[r2SCAN+rVV10 and r2SCAN] Ba4GeSiS8 in Pmc21: largest longitudinal e = 0.05 C/m², largest longitudinal d = 1.4 pC/N, largest shear d = 4.5 pC/N, size of hydrostatic d = 0.3 pC/N, largest longitudinal g = 12.5 mV m/N, largest thickness coupling k2 = 0.0 %
[r2SCAN+rVV10 and r2SCAN] MgCdTe2 in Pmn21: largest longitudinal e = 0.17 C/m², largest longitudinal d = 4.8 pC/N, largest shear d = 9.6 pC/N, size of hydrostatic d = 0.6 pC/N, largest longitudinal g = 59.8 mV m/N, largest thickness coupling k2 = 0.6 %
[r²SCAN] α-quartz-type gallium orthoarsenate: largest longitudinal e = 0.24 C/m², largest longitudinal d = 7.4 pC/N, largest shear d = 15.4 pC/N, size of hydrostatic d = 0.0 pC/N, largest longitudinal g = 128 mV m/N, largest thickness coupling k2 = 1.9 %
[r2SCAN+rVV10 and r2SCAN] ordered Hg0.25Cd0.75Te in P-43m, cubic: largest longitudinal e = 0.11 C/m², largest longitudinal d = 2.8 pC/N, largest shear d = 4.8 pC/N, size of hydrostatic d = 0.0 pC/N, largest longitudinal g = 23.5 mV m/N, largest thickness coupling k2 = 0.1 %
[r2SCAN+rVV10 and r2SCAN] InSnO2F in P4mm, tetragonal: largest longitudinal e = 0.67 C/m², largest longitudinal d = 20.8 pC/N, largest shear d = 50.7 pC/N, size of hydrostatic d = 4.6 pC/N, largest longitudinal g = 233 mV m/N, largest thickness coupling k2 = 6.0 %
[r²SCAN] CuAlTeSe in I212121, orthorhombic: largest longitudinal e = 0.01 C/m², largest longitudinal d = 0.1 pC/N, largest shear d = 0.6 pC/N, size of hydrostatic d = 0.0 pC/N, largest longitudinal g = 1.4 mV m/N, largest thickness coupling k2 = 0.0 %
[r²SCAN] w-BN in P63mc: largest longitudinal e = 1.21 C/m², largest longitudinal d = 1.2 pC/N, largest shear d = 1.5 pC/N, size of hydrostatic d = 0.2 pC/N, largest longitudinal g = 18.1 mV m/N, largest thickness coupling k2 = 2.1 %
[r²SCAN] zinc beryllium oxide (Zn3BeO4) in Pmn21, orthorhombic: largest longitudinal e = 1.10 C/m², largest longitudinal d = 6.8 pC/N, largest shear d = 10.1 pC/N, size of hydrostatic d = 0.5 pC/N, largest longitudinal g = 74.4 mV m/N, largest thickness coupling k2 = 5.1 %